Calculated properties

compound; symmetry; functional; result
Cs2RbGe2Cl7; No. 12; r2SCAN+rVV10; "mean Bader charge (Cs) 0.88 e; mean Bader charge (Rb) 0.90 e; mean Bader charge (Ge) 1.16 e; mean Bader charge (Cl) -0.71 e"
(NH4)2Mo4O13; No. 2; r2SCAN+rVV10; "mean Bader charge (N) -1.16 e; mean Bader charge (H) 0.51 e; mean Bader charge (Mo) 2.77 e; mean Bader charge (O) -0.99 e"
Be4TeO7; F-43m; r²SCAN; "mean Bader charge (Be) 1.76 e; mean Bader charge (Te) 3.56 e; mean Bader charge (O) -1.52 e"
Y11Co4Al9; No. 65; r²SCAN; "mean Bader charge (Y) 1.40 e; mean Bader charge (Co) -1.57 e; mean Bader charge (Al) -1.02 e"
Pd5CuAu4; No. 123; r²SCAN; "mean Bader charge (Pd) 0.00 e; mean Bader charge (Cu) 0.27 e; mean Bader charge (Au) -0.07 e"
Ca2Ni4CuGe3; No. 115; r²SCAN; "mean Bader charge (Ca) 1.40 e; mean Bader charge (Ni) -0.40 e; mean Bader charge (Cu) -0.16 e; mean Bader charge (Ge) -0.35 e"
SrCaPd2; Amm2; r²SCAN; "mean Bader charge (Sr) 1.29 e; mean Bader charge (Ca) 1.35 e; mean Bader charge (Pd) -1.32 e"
Cs2Hg3S4; Ibam; r2SCAN+rVV10; "mean Bader charge (Cs) 0.82 e; mean Bader charge (Hg) 0.50 e; mean Bader charge (S) -0.79 e"
LaPd4Au; No. 65; r²SCAN; "mean Bader charge (La) 1.74 e; mean Bader charge (Pd) -0.32 e; mean Bader charge (Au) -0.48 e"
Pd2Ag2Bi; No. 12; r²SCAN; "mean Bader charge (Pd) -0.28 e; mean Bader charge (Ag) 0.04 e; mean Bader charge (Bi) 0.48 e"
C2H10Cl4CuN2; No. 14; r2SCAN+rVV10; "mean Bader charge (N) -1.14 e; mean Bader charge (H) 0.33 e; mean Bader charge (Cu) 1.00 e; mean Bader charge (C) 0.29 e; mean Bader charge (Cl) -0.65 e"
Mg4Ag3In; No. 123; r²SCAN; "mean Bader charge (Mg) 1.55 e; mean Bader charge (Ag) -1.57 e; mean Bader charge (In) -1.47 e"